Calculated properties

C1 S2 Si2 [I-4m2] / r2SCAN+D4 / calculated density: 2.68 g/cm³
C6H8BN3 [Cc] / r2SCAN+D4 / calculated density: 1.33 g/cm³ / energy relative to competing phases: 329 meV per atom
potassium cadmium tin arsenide K2Cd3SnAs4 [Cm] / r2SCAN+rVV10 / calculated density: 5.04 g/cm³ / energy relative to competing phases: -10 meV per atom / atomization energy per atom: 2.57 eV per atom / density of states at the Fermi level: 0.08 per eV per atom
barium hafnium selenide Ba3HfSe5 [C2/c] / r2SCAN / calculated density: 5.76 g/cm³ / energy relative to competing phases: 8 meV per atom / atomization energy per atom: 4.93 eV per atom
Ba2 O6 Po1 Zr1 [Fm-3m] / r2SCAN / calculated density: 6.95 g/cm³ / energy relative to competing phases: 25 meV per atom / atomization energy per atom: 5.65 eV per atom
silver indium diselenide [R-3m] / r2SCAN+rVV10 / calculated density: 7.13 g/cm³ / energy relative to competing phases: 23 meV per atom / atomization energy per atom: 3.28 eV per atom; vs experiment: AgInSe2 (I-42d): cohesive energy 3.122 eV per atom (mass spectrometry); AgInSe2 (chalcopyrite, I-42d): density 5.81 g/cm³ (X-ray)
amorphous Ge22Sb5Te49Se24 / r2SCAN+rVV10 (remark: a learned potential made the glass) / mass density (ρ): 5.11 g/cm³
glassy Si0.58Mg0.21P0.21O1.9 / r2SCAN+rVV10 (remark: a learned potential made the glass) / mass density (ρ): 2.47 g/cm³
SiTe [R3m] / rev-vdW-DF2 / calculated density: 5.14 g/cm³ / energy relative to competing phases: 190 meV per atom
gallium aluminum arsenide Ga4AlAs5 [I-4] / r2SCAN / calculated density: 4.960 g/cm³ / mean nearest-neighbor separation: 2.455 angstrom / lattice parameter a: 8.965 angstrom / length of lattice vector c: 5.670 angstrom / average distance from As to its 4 nearest neighbors: 2.455 angstrom
B4 Fe1 Mn3 Si1 [Immm] / r2SCAN / calculated density: 5.98 g/cm³ / atomization energy per atom: 5.18 eV per atom / density of states at the Fermi level: 0.286 per eV per atom
Ti3CN2 [C2/m] / r2SCAN / calculated density: 5.25 g/cm³ / energy relative to competing phases: -1 meV per atom / atomization energy per atom: 6.86 eV per atom / density of states at the Fermi level: 0.33 per eV per atom